Computed values

With r2SCAN with HSE06 band edges, we obtain for Zr replacing La in orthorhombic La2SiO4Se in Pbcm (crystallographic site 4d, (x, y, z) = (0.38, 0.54, 0.25)) a unpaired electrons (charge +1) of 0.00, a unpaired electrons (charge 0) of 1, a unpaired electrons (charge -1) of 2 and a unpaired electrons (charge -2) of 1. With r2SCAN+rVV10 with HSE06 band edges, we obtain for Se replacing Cl in monoclinic AlICl6 in P2_1 (site at 0.31 0.71 0.47, multiplicity 2, Wyckoff letter a) (remark: further charges may be stable) a unpaired electrons (charge 0) of 1 and a unpaired electrons (charge -1) of 0.00. Calculations on a Se-on-Zn antisite defect in tetragonal ZnGa2Se4 (zinc gallium selenide) in P-42m with r2SCAN with HSE06 band edges yield a unpaired electrons (charge +2) of 0.00, a unpaired electrons (charge +1) of 1, a unpaired electrons (charge 0) of 0.00, a unpaired electrons (charge -1) of 1 and a unpaired electrons (charge -2) of 0.00. With r2SCAN with HSE06 band edges, we obtain for an O vacancy in alumotantite (aluminum tantalate) (Wyckoff 8d, x = 0.23, y = 0.19, z = 0.08) (remark: further charges may be stable) a unpaired electrons (charge +2) of 0.00, a unpaired electrons (charge +1) of 1 and a unpaired electrons (charge 0) of 0.00.